Calculated properties

| crystal | space group | theory | me* (⊥ ab) [mₑ] | conduction-band effective mass along b [mₑ] | a-axis electron effective mass [mₑ] |
|---|---|---|---|---|---|
| Bi6CoO8(SO4)2 | C2 | r2SCAN+U | 0.47 | 0.50 | 4.5 |